DFT results

Nb (Im-3m); DFT-r2SCAN; mean on site force constant (Nb) 119 N/m
Mg3Al2N4 (C2/c); DFT-r2SCAN; mean on site force constant (Mg) 157 N/m; mean on site force constant (Al) 375 N/m; mean on site force constant (N) 257 N/m
cubic Ca$_{3}$Zn$_{3}$Te$_{2}$O$_{12}$ (Ia$\bar{3}$d); DFT-r2SCAN; mean on site force constant (Ca) 119 N/m; mean on site force constant (Zn) 202 N/m; mean on site force constant (Te) 738 N/m; mean on site force constant (O) 227 N/m
Sr6MnN5 (P63/mcm); DFT-r2SCAN; mean on site force constant (Sr) 100 N/m; mean on site force constant (Mn) 423 N/m; mean on site force constant (N) 129 N/m
monoclinic praseodymium scandium borate (PrSc$_{3}$(BO$_{3}$)$_{4}$) (C2/c); DFT-r2SCAN; mean on site force constant (Pr) 191 N/m; mean on site force constant (Sc) 262 N/m; mean on site force constant (B) 614 N/m; mean on site force constant (O) 325 N/m
monoclinic ordered Ga$_{0.25}$Al$_{0.75}$N (Cm); DFT-r2SCAN; mean on site force constant (Ga) 320 N/m; mean on site force constant (Al) 346 N/m; mean on site force constant (N) 337 N/m
tetragonal KPb$_{2}$Br$_{5}$ (I4/mcm); r2SCAN+rVV10; mean on site force constant (K) 17 N/m; mean on site force constant (Pb) 54 N/m; mean on site force constant (Br) 43 N/m
triclinic MnMoO$_{3}$(SeO$_{3}$)·H$_{2}$O (P$\bar{1}$); r2SCAN+U; mean on site force constant (Mn) 130 N/m; mean on site force constant (Mo) 763 N/m; mean on site force constant (H) 256 N/m; mean on site force constant (Se) 542 N/m; mean on site force constant (O) 289 N/m